DFT results

- intermetallic BaMg₅Ga₂ (space group Immm): WC volume of the conventional unit cell (16 atoms) 396.0 Å³
- In3GaN2As2 (space group Cm): DFT (PBEsol) unit cell volume 314.6 Å³, number of atoms in the cell 16, volume per atom 19.66 Å³
- Ga₃InP₂As₂ (space group Fmm2): DFT (PBE) cell volume V 753.9 Å³, number of formula units Z 4
- intermetallic Ba₂RhPtIn₆ (space group Immm): r2SCAN meta-GGA unit-cell volume (Z = 2) 564.8 Å³, volume per atom 28.24 Å³
- Hf3VCN3 (space group I4mm): r2SCAN meta-GGA (remark: not the ground state) unit cell volume (16 atoms) 182.5 Å³
- intermetallic Fe₁₄AlPb (space group Cmmm): DFT (PBEsol) conventional cell volume (Z = 2) 377.8 Å³
- Hf₅NbC₅ (hafnium niobium carbide) (space group C2/m): r2SCAN meta-GGA volume of the conventional unit cell (Z = 2) 292.4 Å³
- intermetallic Li₂AlPt₃Pd₆ (space group C2/m): r2SCAN-L unit cell volume (Z = 2) 352.3 Å³, volume per atom 14.68 Å³
- W2VCo2Si4 (space group P3m1): DFT (PBEsol) unit-cell volume 128.0 Å³, number of atoms in the cell 9
- HgScAu2Si2 (space group P-6m2): PET-OMAD-S (machine-learned potential) volume of the unit cell (Z = 1) 106.9 Å³, volume per atom 17.82 Å³
- Cd3ZnSe4 (space group I-42m): sX-LDA unit cell volume 422.9 Å³, number of formula units Z 2
- TiCo₂P₂ (titanium cobalt phosphide) (space group I4/mmm): DFT (PBEsol) (remark: doubtful: it relaxed to a cell whose proportions differ from the given one's by over 8%) cell volume (Z = 2) 117.4 Å³
- InVO₄ (indium vanadium oxide) (space group I4₁/a): HISS cell volume V 257.7 Å³, number of formula units Z 4
- KV2O4 (space group P21/m): r2SCAN+U cell volume 189.8 Å³, number of formula units Z 2
- SnReTeS₂Se (space group Cm): r2SCAN meta-GGA unit cell volume (Z = 4) 595.6 Å³, volume per atom 24.82 Å³
- Mo₂SSe₂Te (space group P3m1): DFT-LDA unit cell volume 119.0 Å³, number of formula units Z 1
- KAlHf₂O₆ (potassium aluminum hafnium oxide) (space group Amm2): DFT (PBE) volume of the conventional unit cell (Z = 2) 285.6 Å³
- In₄Sb₃P (space group I4̄2m): r2SCAN+rVV10 cell volume 514.6 Å³, number of formula units Z 2
- Ni₅GaS (nickel gallium sulfide) (space group P4/mmm): r2SCAN meta-GGA unit cell volume (Z = 1) 79.17 Å³, volume per atom 11.31 Å³
- PbGeSi₂O₈ (space group Immm): WC unit cell volume 238.4 Å³, number of atoms in the cell 24, volume per atom 9.933 Å³
- PbSnTe₂ (lead tin telluride) (space group R3̄m): PET-OMAD-S (machine-learned potential) unit cell volume (hexagonal axes, Z = 3) 386.4 Å³
- InTe (indium telluride) (space group Fm3̄m): DFT (PBEsol) volume of the conventional unit cell (8 atoms) 233.4 Å³, volume per atom 29.18 Å³
- β-WB (space group Cmcm): r2SCAN meta-GGA unit-cell volume (8 atoms) 82.80 Å³
- Fe4PtCo3 (space group C2/m): SevenNet-0 (machine-learned potential) unit cell volume (16 atoms) 190.0 Å³